Computed values

Al2RhLa6 (P-62m)
functional: DFT-r2SCAN
Drude plasma frequency: 1.87 eV
root-mean-square Fermi velocity: 1.85 ×10⁵ m/s
ρ·λ: 28.9 ×10⁻¹⁶ Ω m²
smallest intraband plasma frequency: 1.36 eV
max. plasma freq.: 2.60 eV
best-axis ρλ: 15.7 ×10⁻¹⁶ Ω m²

PtPdSe3S (C2/m), P-1 order with 46% unlike pairs
functional: HSE06+D3(BJ)
remark: doubtful: the cells may differ in a second way, such as a distortion that only some of them made, so their differences needn't come from the stated change
calculated energy gap: 0.00 eV